{"compound": "Ba2ZnAs2", "space_group": "Ibam", "method": "r²SCAN+rVV10", "Cv(50 K) [J/(mol K)]": 60.0, "Cv(100 K) [J/(mol K)]": 99.5, "Cv(200 K) [J/(mol K)]": 117.5, "Cv(298 K) [J/(mol K)]": 121.5, "Cv(600 K) [J/(mol K)]": 124.0, "Cv(1000 K) [J/(mol K)]": 124.5}